compound, symmetry, system, functional, remark, result
C15 TiCo2, Fd-3m, "Al substituting for Co, 1 in 16", PBEsol+DMFT, -, largest lasting moment of a d shell in the paramagnet 0.262 μB; largest instantaneous moment of a d shell 1.639 μB
GaTa2C MAX phase, -, La as a dilute alloying solute, r²SCAN, it replaces Ta; with a chemical potential of -0.74 eV for the replaced atom, heat of solution from its element 1.68 eV